First-principles data

Task: estimate the DFT (r2SCAN) result for YZn4 in Cmcm.
Answer: reflectance at 450 nm 44 %, reflectance at 550 nm 43 %, reflectance at 633 nm 68 % and reflectance at 650 nm 71 %

Q: What does r²SCAN shifted to the HSE06 gap give for MnS2 in P21/c?
A: The calculated onset energy in excess of the band gap E_g is 0.04 eV, the direct absorption onset at α = 10 μm⁻¹ is 1.78 eV, the absorption coefficient at 589 nm from direct transitions is 21 per μm and the η_max of an ideal 0.5 μm thick solar cell (direct transitions only) is 28.4 %.